Simulation summary

| Formula | Symmetry | System | Functional | Result |
|---|---|---|---|---|
| VPt | P4/mmm | (110) surface, 17.0 Å film | HSE06 | calculated bandgap energy 0.00 eV |
| Dy2O2Se | P-3m1 | - | MACE-MPA-0 (machine-learned potential) | frequency of the lowest Γ-point optical mode (negative values denote imaginary frequencies) 92.67 cm^-1 |
| BaMgS2 | Pmmn | - | r2SCAN+rVV10 | avg. on-site spring constant k of Ba 66 N/m; avg. on-site spring constant k of Mg 102 N/m; avg. on-site spring constant k of S 93 N/m |
| tetragonal PbVO3 | - | - | r2SCAN+U | bulk modulus B 65 GPa |
| Sr3Ca3Pt3Ag2Au | C2 | +2.4% biaxial strain in the (100) plane | r2SCAN | distance from silver to the furthest atom in its first coordination sphere 3.450 Å; out-of-plane strain ε⊥ for the (100) orientation -1.578 % |
| K2EuMgSb2 | Pmc2_1 | - | r2SCAN+rVV10 | mean Bader charge on potassium atoms 0.72 e; mean Bader charge on europium atoms 1.28 e; mean Bader charge on magnesium atoms 1.49 e; mean Bader charge on antimony atoms -2.11 e |
| La2Si3O9 | P6_3/m | - | G₀W₀@HSE06 | smallest direct quasiparticle gap from G0W0 on top of HSE06 7.88 eV; Eg^dir − Eg (HSE06+G0W0) 0.28 eV |
| Ge3Te4 | R-3m | - | r2SCAN+rVV10 | magnetic moment 0.00 Bohr magnetons per atom |